Computed values

- W2YLiO8 (P2/c), CB electrons: HSE06 + spin-orbit coupling (remark: The electrons are so heavy that they may hop rather than move in bands, which the calculation assumes) max. power factor/τ (T = 300 K) 8.4 ×10¹⁰ W/(m K² s), max. power factor/τ (T = 600 K) 14 ×10¹⁰ W/(m K² s), max. power factor/τ (T = 900 K) 14 ×10¹⁰ W/(m K² s)
- Er2O2CN2 (P-3m1), hole carriers: hybrid DFT (HSE06) max. power factor/τ (T = 300 K) 19 ×10¹⁰ W/(m K² s), max. power factor/τ (T = 600 K) 37 ×10¹⁰ W/(m K² s), max. power factor/τ (T = 900 K) 52 ×10¹⁰ W/(m K² s)
- In2MgSe2S2 (R-3m), hole carriers: r²SCAN + spin-orbit coupling max. power factor/τ (T = 300 K) 16 ×10¹⁰ W/(m K² s), max. power factor/τ (T = 600 K) 33 ×10¹⁰ W/(m K² s), max. power factor/τ (T = 900 K) 45 ×10¹⁰ W/(m K² s)
- Ga2ZnGeN4 (I-42m), hole carriers: r²SCAN + spin-orbit coupling max. power factor/τ (T = 300 K) 22 ×10¹⁰ W/(m K² s), max. power factor/τ (T = 600 K) 60 ×10¹⁰ W/(m K² s), max. power factor/τ (T = 900 K) 93 ×10¹⁰ W/(m K² s)
- SnAgPr (P63mc), hole carriers: hybrid DFT (HSE06) max. power factor/τ (T = 300 K) 1.1 ×10¹⁰ W/(m K² s), max. power factor/τ (T = 600 K) 4.2 ×10¹⁰ W/(m K² s), max. power factor/τ (T = 900 K) 8.4 ×10¹⁰ W/(m K² s)
- Sr2VN3 (Cmce), electrons: HSE06 + spin-orbit coupling max. power factor/τ (T = 300 K) 6.3 ×10¹⁰ W/(m K² s), max. power factor/τ (T = 600 K) 16 ×10¹⁰ W/(m K² s), max. power factor/τ (T = 900 K) 24 ×10¹⁰ W/(m K² s)
- CaS2O7 (P-1), electrons: r²SCAN + spin-orbit coupling max. power factor/τ (T = 300 K) 3.4 ×10¹⁰ W/(m K² s), max. power factor/τ (T = 600 K) 9.2 ×10¹⁰ W/(m K² s), max. power factor/τ (T = 900 K) 15 ×10¹⁰ W/(m K² s)
- As2TeSe2 (R-3m), hole carriers: HSE06 + spin-orbit coupling max. power factor/τ (T = 300 K) 18 ×10¹⁰ W/(m K² s), max. power factor/τ (T = 600 K) 51 ×10¹⁰ W/(m K² s), max. power factor/τ (T = 900 K) 90 ×10¹⁰ W/(m K² s)
- InAl3Sb4 (P-43m), electrons: r²SCAN + spin-orbit coupling (remark: The undoped crystal's own electrons and holes change the coefficient by 10 μV/K or more up to 10¹⁸ per cm³ at 900 K, and the second set's often at heavier doping and lower temperature too. Those values hang on the gap, and on giving electrons and holes the same relaxation time. r2SCAN usually makes a gap too narrow. HSE06 gives these bands a gap of 1.27 eV) max. power factor/τ (T = 300 K) 19 ×10¹⁰ W/(m K² s), max. power factor/τ (T = 600 K) 62 ×10¹⁰ W/(m K² s), max. power factor/τ (T = 900 K) 110 ×10¹⁰ W/(m K² s)
- GaBa2SbO (P21/m), CB electrons: HSE06 + spin-orbit coupling max. power factor/τ (T = 300 K) 7.3 ×10¹⁰ W/(m K² s), max. power factor/τ (T = 600 K) 22 ×10¹⁰ W/(m K² s), max. power factor/τ (T = 900 K) 33 ×10¹⁰ W/(m K² s)
- GeSbS (Pnna), CB electrons: HSE06 + spin-orbit coupling max. power factor/τ (T = 300 K) 14 ×10¹⁰ W/(m K² s), max. power factor/τ (T = 600 K) 34 ×10¹⁰ W/(m K² s), max. power factor/τ (T = 900 K) 47 ×10¹⁰ W/(m K² s)
- NaErPO4F (C2/m), CB electrons: r²SCAN + spin-orbit coupling max. power factor/τ (T = 300 K) 2.9 ×10¹⁰ W/(m K² s), max. power factor/τ (T = 600 K) 8.2 ×10¹⁰ W/(m K² s), max. power factor/τ (T = 900 K) 15 ×10¹⁰ W/(m K² s)
- RbIn3Cr2O14H6 (R-3m), hole carriers: r²SCAN + spin-orbit coupling max. power factor/τ (T = 300 K) 8.0 ×10¹⁰ W/(m K² s), max. power factor/τ (T = 600 K) 12 ×10¹⁰ W/(m K² s), max. power factor/τ (T = 900 K) 14 ×10¹⁰ W/(m K² s)
- CuSnSeF (P4/nmm), holes: r²SCAN + spin-orbit coupling (remark: The undoped crystal's own electrons and holes change the coefficient by 10 μV/K or more up to 10¹⁸ per cm³ at 600 K and up to 10¹⁹ at 900 K, and the second set's often at heavier doping and lower temperature too. Those values, of which some even have their sign reversed, hang on the gap, and on giving electrons and holes the same relaxation time. r2SCAN usually makes a gap too narrow. HSE06 gives these bands a gap of 1.23 eV) max. power factor/τ (T = 300 K) 32 ×10¹⁰ W/(m K² s), max. power factor/τ (T = 600 K) 64 ×10¹⁰ W/(m K² s), max. power factor/τ (T = 900 K) 85 ×10¹⁰ W/(m K² s)
- CdAg2SiTe4 (I-42m), CB electrons: r²SCAN + spin-orbit coupling (remark: The undoped crystal's own electrons and holes change the coefficient by 10 μV/K or more up to 10¹⁸ per cm³ at 900 K, and the second set's often at heavier doping and lower temperature too. Those values hang on the gap, and on giving electrons and holes the same relaxation time. r2SCAN usually makes a gap too narrow. HSE06 gives these bands a gap of 0.90 eV) peak relaxation-time-normalized power factor at 300 K with S at least 100 μV K⁻¹ in absolute value 1.1 ×10¹⁰ W/(m K² s), peak relaxation-time-normalized power factor at 600 K with S at least 100 μV K⁻¹ in absolute value 13 ×10¹⁰ W/(m K² s)
- ZnCa3ON2 (P4/mmm), hole carriers: HSE06 + spin-orbit coupling max. power factor/τ (T = 300 K) 10 ×10¹⁰ W/(m K² s), max. power factor/τ (T = 600 K) 24 ×10¹⁰ W/(m K² s), max. power factor/τ (T = 900 K) 35 ×10¹⁰ W/(m K² s)
- CsLi2(OH)3 (P21/m), holes: r²SCAN + spin-orbit coupling (remark: The holes are so heavy that they may hop rather than move in bands, which the calculation assumes) max. power factor/τ (T = 300 K) 14 ×10¹⁰ W/(m K² s), max. power factor/τ (T = 600 K) 15 ×10¹⁰ W/(m K² s), max. power factor/τ (T = 900 K) 13 ×10¹⁰ W/(m K² s)
- YLaO3 (Ibca), CB electrons: r²SCAN + spin-orbit coupling max. power factor/τ (T = 300 K) 3.3 ×10¹⁰ W/(m K² s), max. power factor/τ (T = 600 K) 7.9 ×10¹⁰ W/(m K² s), max. power factor/τ (T = 900 K) 11 ×10¹⁰ W/(m K² s)
- hawleyite (CdS), CB electrons: r²SCAN + spin-orbit coupling max. power factor/τ (T = 300 K) 1.6 ×10¹⁰ W/(m K² s), max. power factor/τ (T = 600 K) 4.3 ×10¹⁰ W/(m K² s), max. power factor/τ (T = 900 K) 7.8 ×10¹⁰ W/(m K² s)
- Pt2Sr3O6 (C2/c), CB electrons: HSE06 + spin-orbit coupling (remark: The electrons are so heavy that they may hop rather than move in bands, which the calculation assumes) max. power factor/τ (T = 300 K) 13 ×10¹⁰ W/(m K² s), max. power factor/τ (T = 600 K) 16 ×10¹⁰ W/(m K² s), max. power factor/τ (T = 900 K) 15 ×10¹⁰ W/(m K² s)
- Ag2SrS2 (P-3m1), hole carriers: HSE06 + spin-orbit coupling max. power factor/τ (T = 300 K) 18 ×10¹⁰ W/(m K² s), max. power factor/τ (T = 600 K) 47 ×10¹⁰ W/(m K² s), max. power factor/τ (T = 900 K) 77 ×10¹⁰ W/(m K² s)
- BeHg2Te3 (Cmc21), CB electrons: r²SCAN + spin-orbit coupling (remark: The undoped crystal's own electrons and holes change the coefficient by 10 μV/K or more up to 10¹⁸ per cm³ at 900 K, and the second set's often at heavier doping and lower temperature too. Those values hang on the gap, and on giving electrons and holes the same relaxation time. r2SCAN usually makes a gap too narrow. HSE06 gives these bands a gap of 0.93 eV) max. power factor/τ (T = 300 K) 3.2 ×10¹⁰ W/(m K² s), max. power factor/τ (T = 600 K) 17 ×10¹⁰ W/(m K² s), max. power factor/τ (T = 900 K) 37 ×10¹⁰ W/(m K² s)
- CuAs3O8 (C2/m), CB electrons: HSE06 + spin-orbit coupling max. power factor/τ (T = 300 K) 4.0 ×10¹⁰ W/(m K² s), max. power factor/τ (T = 600 K) 11 ×10¹⁰ W/(m K² s), max. power factor/τ (T = 900 K) 18 ×10¹⁰ W/(m K² s)
- Ga2SnTe (I-42d), electrons: HSE06 + spin-orbit coupling max. power factor/τ (T = 300 K) 12 ×10¹⁰ W/(m K² s), max. power factor/τ (T = 600 K) 38 ×10¹⁰ W/(m K² s), max. power factor/τ (T = 900 K) 68 ×10¹⁰ W/(m K² s)
- WLu2O6 (P2/c), CB electrons: HSE06 + spin-orbit coupling (remark: The electrons are so heavy that they may hop rather than move in bands, which the calculation assumes) max. power factor/τ (T = 300 K) 7.2 ×10¹⁰ W/(m K² s), max. power factor/τ (T = 600 K) 10 ×10¹⁰ W/(m K² s), max. power factor/τ (T = 900 K) 10 ×10¹⁰ W/(m K² s)
- HfMgN2 (I41/amd), hole carriers: HSE06 + spin-orbit coupling peak relaxation-time-normalized power factor at 300 K with S at least 100 μV K⁻¹ in absolute value 5.8 ×10¹⁰ W/(m K² s), peak relaxation-time-normalized power factor at 600 K with S at least 100 μV K⁻¹ in absolute value 22 ×10¹⁰ W/(m K² s)
- CuSnAsS4 (Imma), holes: HSE06 + spin-orbit coupling max. power factor/τ (T = 300 K) 23 ×10¹⁰ W/(m K² s), max. power factor/τ (T = 600 K) 44 ×10¹⁰ W/(m K² s), max. power factor/τ (T = 900 K) 62 ×10¹⁰ W/(m K² s)
- Sr2BaAs2 (P-3m1), hole carriers: HSE06 + spin-orbit coupling max. power factor/τ (T = 300 K) 25 ×10¹⁰ W/(m K² s), max. power factor/τ (T = 600 K) 33 ×10¹⁰ W/(m K² s), max. power factor/τ (T = 900 K) 34 ×10¹⁰ W/(m K² s)
- cubic ZnKF3, CB electrons: HSE06 + spin-orbit coupling max. power factor/τ (T = 300 K) 2.8 ×10¹⁰ W/(m K² s), max. power factor/τ (T = 600 K) 8.0 ×10¹⁰ W/(m K² s), max. power factor/τ (T = 900 K) 14 ×10¹⁰ W/(m K² s)
- Ta2Ba3S8 (P2/m), hole carriers: r²SCAN + spin-orbit coupling (remark: The undoped crystal's own electrons and holes change the coefficient by 10 μV/K or more up to 10¹⁸ per cm³ at 900 K, and the second set's often at heavier doping and lower temperature too. Those values hang on the gap, and on giving electrons and holes the same relaxation time. r2SCAN usually makes a gap too narrow. HSE06 gives these bands a gap of 1.36 eV) max. power factor/τ (T = 300 K) 3.9 ×10¹⁰ W/(m K² s), max. power factor/τ (T = 600 K) 7.7 ×10¹⁰ W/(m K² s), max. power factor/τ (T = 900 K) 14 ×10¹⁰ W/(m K² s)
- NbLi5O5 (C2/m), CB electrons: r²SCAN + spin-orbit coupling max. power factor/τ (T = 300 K) 17 ×10¹⁰ W/(m K² s), max. power factor/τ (T = 600 K) 43 ×10¹⁰ W/(m K² s), max. power factor/τ (T = 900 K) 64 ×10¹⁰ W/(m K² s)
- VCaSbO6 (P-31c), hole carriers: HSE06 + spin-orbit coupling max. power factor/τ (T = 300 K) 22 ×10¹⁰ W/(m K² s), max. power factor/τ (T = 600 K) 25 ×10¹⁰ W/(m K² s), max. power factor/τ (T = 900 K) 24 ×10¹⁰ W/(m K² s)